Simulation summary

Calculations on K$_7$YIrTa$_7$O$_{24}$ in P1 with r2SCANh yield a formation energy from the elements of -2.8 eV per atom. With DFT-r2SCAN, we obtain for VFe6Ge in P4/mmm a formation energy from the elements of -0.1 eV per atom. With DFT-r2SCAN, we obtain for Ti5Sb3S in P63/mcm a formation energy from the elements of -0.8 eV per atom. With DFT-HSE06, we obtain for InAl$_2$N$_3$ in Cmc2$_1$ a formation energy from the elements of -1.0 eV per atom. With PET-OMat-S (machine-learned potential), we obtain for Ta$_4$V$_6$GeSi in P$\bar{3}$m1 a formation energy from the elements of -0.3 eV per atom. Calculations on La$_2$CuZnSi$_2$ in P$\bar{6}$m2 with DFT-r2SCAN yield a formation energy from the elements of -0.7 eV per atom. With DFT-r2SCAN, we obtain for NiPd$_6$Pt$_2$ in C2/m a formation energy from the elements of 0.0 eV per atom. Calculations on Y$_2$ZrO$_5$ in Cmcm with DFT-r2SCAN yield a formation energy from the elements of -3.8 eV per atom. With r2SCAN+U, we obtain for IrWO6 in R-3 a formation energy from the elements of -1.4 eV per atom. Calculations on RbNb(PO$_4$)$_2$ in C2/m with DFT-HSE06 yield a formation energy from the elements of -2.5 eV per atom. With r2SCAN+rVV10, we obtain for FrK$_2$Ag$_3$P$_2$ in R$\bar{3}$m a formation energy from the elements of -0.4 eV per atom. With r2SCAN+rVV10, we obtain for C$_{12}$H$_{15}$Cl$_2$CoN$_4$O in P$\bar{1}$ a formation energy from the elements of -0.2 eV per atom.